Calculated properties

BaBiPd₂Sb (Pmm2) was studied in GGA-PBE, where its cell volume V equals 260.5 Å³, its number of atoms in the cell equals 10 and its volume per atom equals 26.05 Å³. CoMn (Pmma) was studied in HSE06, where its cell volume V equals 39.38 Å³, its number of formula units Z equals 2 and its volume per atom equals 9.845 Å³. Within LDA, K₂LaO₄Y (P2/m) is found to have a unit cell volume (Z = 1) of 130.6 Å³. Cd₃CeCs₂F₁₂ (R-3m) was studied in r²SCAN, where its cell volume V (hexagonal axes, 54 atoms) equals 1152 Å³. Within r2SCAN+U, Ti2I3Cl3 (Cm) is found to have a cell volume V of 537.0 Å³ and a number of atoms in the cell of 16. NaAl7Cr7Sb8TeO48 (Cmm2) was studied in r2SCAN+U, where its cell volume V (Z = 2) equals 1464 Å³ and its volume per atom equals 10.17 Å³. Ge₂ZnZr (P4/nmm) was studied in r²SCAN, where its volume of the unit cell (8 atoms) equals 137.7 Å³ and its volume per atom equals 17.21 Å³. Within r2SCAN+rVV10, H₃ORb₃ (Cmc2₁) is found to have a unit-cell volume of 577.4 Å³ and a number of atoms in the cell of 28.